Simulation summary

crystal; symmetry; functional; plasma frequency [eV]; root-mean-square Fermi velocity [×10⁵ m/s]; interconnect figure of merit ρλ [×10⁻¹⁶ Ω m²]; minimum plasma energy ħω_p [eV]; ωp,max [eV]; ρλ product along the best axis [×10⁻¹⁶ Ω m²]
yttrium platinum aluminum germanide (Y₃PtAl₃Ge₂); P6̄2m; r2SCAN; 3.10; 3.97; 23.0; 2.77; 3.25; 21.1
BaCaMg2Sn2; P-3m1; r2SCAN; 1.85; 5.46; 81.4; 1.80; 1.87; 79.8
silver copper nickel chloride (AgCu₂NiCl₆); P1̄; r²SCAN+U; 0.95; 1.19; 68.9; 0.52; 1.27; 42.0
scandium nickel phosphide (Sc₆NiP₂); P6̄2m; r2SCAN; 2.31; 2.57; 24.4; 1.49; 3.40; 11.5